First-principles data

| compound | symmetry | functional | remark | result |
|---|---|---|---|---|
| TiCr3S6 | Cmc2_1, No. 36 | r2SCAN | - | unit cell volume 712.0 Å³; number of formula units Z 4 |
| Mn2F5 | P-1, No. 2 | r2SCAN+U | - | unit cell volume (Z = 2) 174.7 Å³ |
| Sc4Sb2BiP | P-3m1, No. 164 | HISS | - | unit cell volume 192.1 Å³; number of atoms in the cell 8; volume per atom 24.01 Å³ |
| RuCs2F6 | P-3m1, No. 164 | LDA | - | unit cell volume 144.4 Å³; number of atoms in the cell 9 |
| W4SSe6Te | Cm, No. 8 | GFN1-xTB (tight binding) | - | unit cell volume 446.8 Å³; number of formula units Z 2; volume per atom 18.62 Å³ |
| Cu5Co3 | P4/nmm, No. 129 | r2SCAN | - | unit cell volume (Z = 2) 179.5 Å³ |
| alpha-HGaO2 | - | r2SCAN | - | unit cell volume (16 atoms) 131.2 Å³ |
| ZrGeSi2O8 | P3m1, No. 156 | PET-OMAD-S (machine-learned potential) | - | unit cell volume 249.5 Å³; number of formula units Z 1; volume per atom 20.79 Å³ |
| Ni2AuSn4 | R-3m | r2SCAN | - | unit cell volume (hexagonal axes, 21 atoms) 413.5 Å³; volume per atom 19.69 Å³ |
| CuDyAs2 | P4/nmm, No. 129 | LDA+U | - | unit cell volume (Z = 2) 139.5 Å³ |
| Sn16Ti7TeO48 | Fmmm, No. 69 | HSE06 | - | unit cell volume (Z = 4) 3344 Å³; volume per atom 11.61 Å³ |
| BaO6H4 | P1, No. 1 | r2SCAN | - | unit cell volume 233.4 Å³; number of formula units Z 2 |
| AlB2-type thorium disilicide | - | PBE | - | unit cell volume 61.50 Å³; number of formula units Z 1 |
| Au8Zn2Al | C2/m | HSE06 | - | unit cell volume 367.6 Å³; number of formula units Z 2 |
| NbAg2LiSe4 | P-42m, No. 111 | LDA | - | unit cell volume (Z = 1) 214.4 Å³ |
| Ni2La5 | C2/c, No. 15 | r2SCAN | - | unit cell volume 816.2 Å³; number of atoms in the cell 28 |
| BaRh2Ge2 | I4/mmm | r2SCAN+rVV10 | - | unit cell volume (Z = 2) 209.7 Å³; volume per atom 20.97 Å³ |
| Ag2Cu7 | R-3 | EAM (force field) | - | unit cell volume (hexagonal axes, 27 atoms) 356.9 Å³ |
| Sn4PbSe5 | I4/mmm, No. 139 | PBEsol | - | unit cell volume 534.1 Å³; number of atoms in the cell 20; volume per atom 26.70 Å³ |
| PbCu2Se2Te | Imm2, No. 44 | optB88-vdW | - | unit cell volume (Z = 2) 330.9 Å³ |
| indium sulfide | R-3c, No. 167 | PET-OMAD-S (machine-learned potential) | - | unit cell volume (hexagonal axes, Z = 6) 659.5 Å³ |
| SnTh2 | I4/mcm, No. 140 | PBE | - | unit cell volume 374.3 Å³; number of formula units Z 4; volume per atom 31.19 Å³ |
| AlCoCu | P-62m, No. 189 | EAM (force field) | - | unit cell volume 118.2 Å³; number of formula units Z 3; volume per atom 13.13 Å³ |
| barium disulfide | I4/mcm, No. 140 | PBEsol | - | unit cell volume 319.2 Å³; number of formula units Z 4 |
| ZnRhLa | Pnma, No. 62 | r2SCAN+rVV10 | - | unit cell volume (Z = 4) 242.3 Å³; volume per atom 20.19 Å³ |
| Nb6TiPt | Pm-3 | r2SCAN | - | unit cell volume (8 atoms) 141.0 Å³ |
| Pt2Mo | Immm, No. 71 | TM | - | unit cell volume (Z = 2) 89.73 Å³ |
| IrBiO4 | P2_1/c, No. 14 | r2SCAN | - | unit cell volume 303.1 Å³; number of formula units Z 4 |
| B2 ZnAu | - | OFR2 | - | unit cell volume (Z = 1) 30.74 Å³ |
| lutetium tantalate | P2/c, No. 13 | MACE-MPA-0 (machine-learned potential) | - | unit cell volume 151.5 Å³; number of formula units Z 2; volume per atom 12.63 Å³ |
| TlIrCl6 | R-3 | rev-vdW-DF2 | - | unit cell volume (hexagonal axes) 566.9 Å³; number of formula units Z 3; volume per atom 23.62 Å³ |
| In4HgSb4Se | Cm, No. 8 | PET-OMat-S+D3(BJ) (machine-learned potential) | doubtful | unit cell volume (20 atoms) 681.5 Å³ |